film of BO0.91N0.39 on GaN | r2SCAN with hybrid band edges (remark: a learned potential made the glass; this method failed a lab check: barrier for electrons) | CBO (insulator minus the semiconductor): 4.502 eV
Hf2Ga on GaP(001) | r2SCAN with HSE06 band edges (remark: this method failed its lab check) | E_c − E_F at the interface: 0.95 eV | E_F − E_v at the interface: 1.28 eV
ScPd on c-BN(001) | r2SCAN with HSE06 band edges (remark: this method failed its lab check) | E_c − E_F at the interface: 4.08 eV | E_F − E_v at the interface: 1.70 eV
cubic TaC(100)/tetragonal Ca4Bi2O(001) contact | r2SCAN+rVV10 with HSE06 band edges (remark: this method failed a lab check: a barrier's change between two metals on one substrate) | E_c − E_F at the interface: 0.68 eV | E_F − E_v at the interface: 0.24 eV
C2/m Ni3Sn4(001) on Pn-3m SiC2N4(110) | r2SCAN+rVV10 with HSE06 band edges (remark: this method failed a lab check: a barrier's change between two metals on one substrate) | E_c − E_F at the interface: 3.32 eV | E_F − E_v at the interface: 2.24 eV
cubic TiN(100)/monoclinic MgV2O6(201) contact | r2SCAN+rVV10 with HSE06 band edges (remark: this method failed a lab check: a barrier's change between two metals on one substrate) | E_c − E_F at the interface: 0.449 eV | E_F − E_v at the interface: 3.53 eV
ZrSiSe contact to monolayer MoSi2N4 | r2SCAN+rVV10 with HSE06 band edges (remark: this method failed a lab check: a barrier's change between two contacts, against spectra) | E_c − E_F at the interface: 1.33 eV | E_F − E_v at the interface: 1.05 eV
amorphous Ge0.9Zr0.1O2 on monolayer WSe2 | r2SCAN with hybrid band edges (remark: a learned potential made the glass; this method failed its lab check) | CBO (insulator minus the semiconductor): 0.016 eV | VBO (barrier for holes from the semiconductor into the insulator): 4.746 eV
film of Hf0.8Al0.2O1.9 on Si | r2SCAN with hybrid band edges, after melting in r2SCAN (remark: this method failed its lab check) | CBO (insulator minus the semiconductor): 1.958 eV | VBO (barrier for holes from the semiconductor into the insulator): 3.315 eV
orthorhombic TiGe2(001)/monoclinic As2Se3(010) contact | r2SCAN+rVV10 with HSE06 band edges (remark: this method failed a lab check: a barrier's change between two metals on one substrate) | E_c − E_F at the interface: 1.13 eV | E_F − E_v at the interface: 0.834 eV
HfAl3 on top of c-BN(001) | r2SCAN with HSE06 band edges (remark: this method failed its lab check) | E_c − E_F at the interface: 2.75 eV | E_F − E_v at the interface: 3.03 eV
Fm-3m Al(111) on P21/m V2O5(001) | r2SCAN+rVV10 with HSE06 band edges (remark: this method failed a lab check: a barrier's change between two metals on one substrate) | E_c − E_F at the interface: 0.300 eV | E_F − E_v at the interface: 2.53 eV